DFT results

According to r²SCAN, the (100) facet of MgRu5Ga6 (space group Immm) has a work function of 4.56 eV.
According to r²SCAN, Cd2AlPO2 (space group Cmc21) has a density of 5.144 g/cm³, a mean distance to the nearest neighbour of 2.035 Å, a lattice constant a of 10.22 Å, a lattice constant b of 6.449 Å, a lattice constant c of 6.169 Å and a mean distance from P to its 2 nearest neighbours of 2.347 Å.
At the r²SCAN level, AgAu4Bi (space group P6/mmm) shows a field gradient Vzz (Ag) of 3.25 ×10²¹ V/m², a field gradient's asymmetry (Ag) of 0.00, a field gradient Vzz (Bi) of -18.2 ×10²¹ V/m², a field gradient's asymmetry (Bi) of 0.00, a quadrupole coupling size (Bi) of 186 MHz and a highest NQR line (Bi) of 31.0 MHz.
According to r²SCAN, La4PdAg3 (space group Pmm2) (biaxial ε∥ = -1.5%, (001) plane) has a volume of 27.8 Å³ per atom.
According to vdW-DF-C09, alpha-SnSe (space group Pnma) (uniaxially strained by +1.5% along [001]) has a hole mass (harmonic mean over directions) of 0.319 m_e. In experiments on unstrained SnSe (orthorhombic, Pnma), the hole mass is 0.15 m_e (density-of-states).
According to r²SCAN, Ni4PtGa3 (space group Pmma) has a colour CIELAB (L*) of 80, a colour CIELAB (a*) of 1, a colour CIELAB (b*) of 9 and a colour CIELAB (C*) of 9.
According to r2SCAN with spin–orbit coupling, anti-CdCl2-type Cs2O (space group R-3m) has a undoped conductivity over relaxation time (900 K) of 0.00052 ×10¹⁸ per Ω m s.
According to HSE, Ta5Au (space group C2/m) has a lowest optical phonon at the zone centre (negative if imaginary) of 94.23 cm⁻¹.